Computed values

r2SCAN+rVV10 gives C14H18O3 [P21] a cell volume V of 578.2 Å³, a number of formula units Z of 2 and a volume per atom of 8.260 Å³.
rev-vdW-DF2 predicts that Na2InNiF8 [P2/m] has a cell volume V (12 atoms) of 160.5 Å³.
r2SCAN+rVV10 gives Sn2Ge4Te7 [R-3m] a cell volume V (hexagonal axes) of 1126 Å³ and a number of formula units Z of 3.
r2SCAN+rVV10 gives Rb2PtS2 [Immm] a cell volume V of 257.8 Å³, a number of atoms in the cell of 10 and a volume per atom of 25.78 Å³.
DFT (r2SCAN) predicts that NaTl-type LiZn [Fd-3m] has a cell volume V of 226.4 Å³ and a number of atoms in the cell of 16.
DFT (r2SCAN) predicts that CsB3S5 [P1] has a cell volume V of 214.4 Å³ and a number of formula units Z of 1.
PET-OMAD-S+D3(BJ) (machine-learned potential) predicts that InGaS2 [P-6m2] has a cell volume V of 179.1 Å³ and a number of formula units Z of 2.
PBE+D3(BJ) predicts that Ga2AlAs3 [I-4m2] has a cell volume V (12 atoms) of 276.2 Å³ and a volume per atom of 23.01 Å³.
PBE+U gives NaFe2OF5 [Imm2] a cell volume V of 237.6 Å³ and a number of atoms in the cell of 18.
SevenNet-l3i5 (machine-learned potential) predicts that YHfNi4Ga2 [P-6m2] has a cell volume V (Z = 1) of 124.2 Å³ and a volume per atom of 15.53 Å³.
r2SCAN+rVV10 predicts that C18H48GeSi3Sn [R3] has a cell volume V (hexagonal axes) of 1972 Å³ and a number of formula units Z of 3.
DFT (r2SCAN) gives Cs4PbU3O12 [Im-3m] a cell volume V (Z = 2) of 708.4 Å³.
DFT (r2SCAN) gives Pt2Ga3 [P-3m1] a cell volume V of 81.93 Å³ and a number of formula units Z of 1.
PET-OMAD-S (machine-learned potential) gives LiZnN [F-43m] a cell volume V of 114.4 Å³ and a number of atoms in the cell of 12.
SevenNet-0 (machine-learned potential) gives chromium tantalate (CrTaO4) [I41md] a cell volume V (Z = 4) of 272.5 Å³.
r2SCAN+U+rVV10 predicts that MnTi2Br8 [C2/m] has a cell volume V (Z = 2) of 613.6 Å³.